Within r2SCAN, Ca2Au4ZnSn3 (P-4m2) is found to have a states at the Fermi level of 0.39 per eV per atom. CuScSe2 (Pmm2) (at 0.5 GPa) was studied in vdW-DF2, where its lowest optical phonon at the zone centre (negative if imaginary) equals 100.9 cm⁻¹. Within r2SCAN with hybrid band edges, an a-Si0.8Al0.2O1.9/GaN stack (remark: a learned potential made the glass) is found to have a hole barrier of 2.13 eV. Cs2RhF6 (I4/mmm) was studied in r2SCAN, where its effective density of valence states at 300 K equals 2.8e+21 per cm³, its distance to the next valence band of its spin equals 0.00 eV and its distance to the valence top of the other spin equals 0.27 eV.